Calculated properties

Q: What does r2SCAN+rVV10 give for YMg3P3 [P-31m]?
A: The magnetic moment per formula unit is 0.00 μB.

Q: What does r2SCAN meta-GGA give for SrNiAg [#63] (remark: the magnetic order is undecided)?
A: The magnetic moment per formula unit is 0.00 μB.

Task: estimate the r2SCAN meta-GGA result for Co₆NiPd [#25] (remark: another spin order may be lower).
Answer: magnetic moment per formula unit 11.90 μB

Task: estimate the r2SCAN meta-GGA result for Fe₄Pt₅ [#139].
Answer: magnetic moment per formula unit 14.96 μB

Q: What does r2SCAN meta-GGA give for chalcopyrite ZnSiSb₂?
A: The magnetic moment per formula unit is 0.00 μB.

Task: estimate the r2SCAN+SOC result for Co₃Al₄ [#139] (remark: another spin order may be lower).
Answer: magnetic moment per formula unit 3.60 μB

Task: estimate the r2SCAN meta-GGA result for Pb₃SnPo₄ [#221].
Answer: magnetic moment per formula unit 0.00 μB

Task: estimate the r2SCAN meta-GGA result for La₂MnAs₂S [#63].
Answer: magnetic moment per formula unit 0.00 μB

Task: estimate the DFT (PBEsol) result for Co4Si3Ge [Im-3m] (remark: another spin order may be lower).
Answer: magnetic moment per formula unit 2.15 μB

Task: estimate the RPBE+D3(BJ) result for GdOBr [P4/nmm] (remark: other calculations of this phase find no net moment).
Answer: magnetic moment per formula unit 7.00 μB

Q: What does PBEsol+SOC give for LiCe₂O₃H [#71] (remark: other calculations of this phase find no net moment)?
A: The magnetic moment per formula unit is 1.47 μB.

Q: What does r2SCAN+rVV10 give for C₁₆H₄₀CuN₁₄ [#87]?
A: The magnetic moment per formula unit is 1.00 μB.

Q: What does r2SCAN+U give for BiFeO₃ [#55]?
A: The magnetic moment per formula unit is 0.00 μB.

Q: What does DFT (PBE) give for AgBF₄ [#88]?
A: The magnetic moment per formula unit is 0.00 μB.

Q: What does r2SCAN meta-GGA give for Pt₆HgIn₅ [#44]?
A: The magnetic moment per formula unit is 0.00 μB.

Q: What does r2SCAN meta-GGA give for BeAl₃ThO₃(BO₃)₃ [#155]?
A: The magnetic moment per formula unit is 0.00 μB.